{"formula": "Ba3Ag2Au3", "sg": "Cmcm", "xc": "r2SCAN", "states at the Fermi level per eV per atom of its element (Ba 5d)": 0.57, "states at the Fermi level per eV per atom of its element (Ag 4d)": 0.027, "states at the Fermi level per eV per atom of its element (Au 5d)": 0.037}
{"formula": "WCo", "sg": "P63/mmc", "xc": "r2SCAN", "states at the Fermi level per eV per atom of its element (W 5d)": 0.44, "states at the Fermi level per eV per atom of its element (Co 3d)": 0.58}